AMSET (r2SCAN's bands fitted to HSE06's, with spin-orbit coupling) predicts that YSeF in P-6m2 (temperature: 300, bands: hse06, carriers: holes, doping: 19) has a μh (AMSET, 300 K) of 20 cm²/(V s), an AMSET hole mobility along the second-best axis at 300 K of 26 cm²/(V s), a polar optical phonon (POP) fraction of intrinsic hole scattering at 300 K of 89 %, a hole POP scattering rate at 300 K (undoped crystal) of 96.3 per ps, a hole mobility at p = 10¹⁹ cm⁻³ and 300 K (AMSET) of 28 cm²/(V s) and a σ (p = 10¹⁹ cm⁻³, 300 K, AMSET) of 45 S/cm.